{"compound": "Rh₂LaSi", "space_group": "No. 63", "method": "r2SCAN meta-GGA", "remark": "metallic, and in good metals electrons carry most of the heat", "bulk over shear modulus": 2.77, "longitudinal sound speed [km/s]": 5.01, "transverse sound speed [km/s]": 2.47, "mean sound speed [km/s]": 2.77, "Debye temperature [K]": 310, "minimum lattice thermal conductivity [W/(m K)]": 0.78}